Calculated properties

Within r2SCAN meta-GGA, monoclinic BiSc₆As₂S₃ [C2/m, #12] is found to have an elastic constant (C11) of 187 GPa, an elastic constant (C12) of 38.4 GPa, an elastic constant (C13) of 40.0 GPa, an elastic constant (C22) of 160 GPa, an elastic constant (C23) of 65.4 GPa and an elastic constant (C33) of 160 GPa.
Mg4Pd5Ag [P4/mmm] was studied in r2SCAN meta-GGA, where its states at the Fermi level per eV per atom of its element (Pd 4d) equals 0.15 and its states at the Fermi level per eV per atom of its element (Ag 4d) equals 0.041.
Within r2SCAN meta-GGA, Ca2Rh3IrP4 [P-4m2] is found to have a permittivity at 633 nm (ε1) of -3.2 and a permittivity at 633 nm (ε2) of 16.
tetragonal CuZrGeAs [P4/nmm, #129] was studied in r2SCAN+SOC (remark: The undoped crystal's own electrons and holes change the coefficient by 10 μV/K or more up to 10²¹ per cm³ at 300 K, up to 10²¹ at 600 K and up to 10²¹ at 900 K, and the second set's often at heavier doping and lower temperature too. Those values, of which some even have their sign reversed, hang on the overlap, and on giving electrons and holes the same relaxation time. r2SCAN can close a real gap), where its undoped Seebeck coefficient (a, 600 K) equals -17 μV/K, its undoped Seebeck coefficient (a, 900 K) equals -17 μV/K, its undoped Seebeck coefficient (c, 300 K) equals -4 μV/K, its undoped Seebeck coefficient (c, 600 K) equals -8 μV/K and its undoped Seebeck coefficient (c, 900 K) equals -10 μV/K.
Within r2SCAN meta-GGA, the a-ZrO₂–crystalline Ti₃MoC₄ interface (remark: a learned potential made the glass) is found to have a work function of the parted electrode of 3.752 eV and a unrelaxed work of separation of 1.507 J/m².
rhombohedral CrAg₃Sc₃Se₈ [R3̄m, #166] was studied in HSE06 hybrid DFT, where its net magnetic moment equals 0.19 μB per atom.
Within r2SCAN meta-GGA, LiBaGdS3 [C2/m] is found to have an energy above hull of 16 meV/atom, a cohesive energy of 4.96 eV/atom and a density of 4.46 g/cm³.
hexagonal InTi₄O₃ [P6₃/mmc, #194] was studied in DFT (PBEsol), where its density of states within about 0.4 eV of the Fermi level equals 0.601 states/eV per atom, its shear modulus (Hill average) equals 84.39 GPa, its Young's modulus (Hill average) equals 219.6 GPa, its elastic constant C11 equals 268.7 GPa, its elastic constant C12 equals 123.2 GPa and its elastic constant C13 equals 150.2 GPa.